{"compound": "RbMgBi", "space_group": "P4/nmm", "system": "-1.5% biaxial strain in the (110) plane", "method": "HSE06", "lowest zone-center optical phonon frequency (negative if imaginary) [cm-1]": 52.61}